1. Al$_3$GaNi$_3$Si$_2$ (I$\bar{4}$m2): r2SCAN unit-cell volume 253.1 Å³, number of formula units Z 2
2. BiSrO$_2$I (Cmcm): r2SCAN+rVV10 unit-cell volume 454.0 Å³, number of formula units Z 4
3. Ti$_2$In$_2$O$_7$ (C2/m): PBEsol unit-cell volume 301.4 Å³, number of atoms in the cell 22, volume per atom 13.70 Å³
4. CsCN$_3$ (P$\bar{1}$): HSEsol unit-cell volume (Z = 4) 379.4 Å³, volume per atom 18.97 Å³
5. B4C4CaPb (I422, No. 97): PBEsol unit-cell volume (20 atoms) 232.8 Å³
6. lanthanum orthotantalate (LaTaO$_4$) (I4$_1$/amd): HSE06 unit-cell volume (Z = 4) 396.4 Å³, volume per atom 16.52 Å³
7. GaNiV$_6$ (Pm$\bar{3}$): r2SCAN unit-cell volume 103.9 Å³, number of formula units Z 1
8. diarsenic trioxide (As$_2$O$_3$) (P321): HSE06+D3 unit-cell volume 88.50 Å³, number of atoms in the cell 5
9. LuSrF$_5$ (C2/c): PBEsol unit-cell volume 367.5 Å³, number of formula units Z 4, volume per atom 13.13 Å³
10. Ta$_2$CaO$_4$ (Cmm2): HSE06 unit-cell volume 349.2 Å³, number of atoms in the cell 28
11. Ca4LaPd2 (P21/m): r2SCAN unit-cell volume 420.6 Å³, number of formula units Z 2
12. PdLiKCl$_6$ (P312): LDA unit-cell volume 215.9 Å³, number of formula units Z 1, volume per atom 23.99 Å³
13. K$_2$CeP$_2$O$_8$ (P2$_1$/c): r2SCAN unit-cell volume (Z = 4) 709.8 Å³
14. Ag4ZnS3 (R-3m): r2SCAN+rVV10 unit-cell volume (hexagonal axes) 444.7 Å³, number of atoms in the cell 24
15. MoVHf$_2$Sb$_2$ (P$\bar{4}$m2): r2SCAN unit-cell volume (6 atoms) 116.8 Å³, volume per atom 19.46 Å³
16. cubic indium zinc sulfide (Fd$\bar{3}$m): PET-OMat-S (machine-learned potential) unit-cell volume (Z = 8) 1239 Å³
17. BiCl12Cs4Nb (R-3m, No. 166): MACE-MPA-0 (machine-learned potential) (remark: doubtful: it relaxed to a cell whose proportions differ from the given one's by over 8%) unit-cell volume (hexagonal axes) 2141 Å³, number of formula units Z 3
18. VZnAgS$_2$O$_2$ (C2): PBEsol unit-cell volume (Z = 2) 260.4 Å³, volume per atom 18.60 Å³
19. Co$_3$Mo (R$\bar{3}$m): r2SCAN unit-cell volume (hexagonal axes) 407.5 Å³, number of formula units Z 9
20. ZrY$_3$H$_{12}$ (Imm2): r2SCAN unit-cell volume 286.7 Å³, number of formula units Z 2, volume per atom 8.960 Å³
21. TiW2 (Fd-3m): PBEsol unit-cell volume 406.2 Å³, number of atoms in the cell 24
22. In2PAs (Pmn21): MACE-MPA-0+D3(BJ) (machine-learned potential) unit-cell volume 217.7 Å³, number of formula units Z 2, volume per atom 27.21 Å³
23. UPtO$_4$ (P2$_1$/c): r2SCAN unit-cell volume (12 atoms) 166.9 Å³
24. Pd4CuAu4 (I4/mmm): r2SCAN unit-cell volume 282.6 Å³, number of atoms in the cell 18, volume per atom 15.70 Å³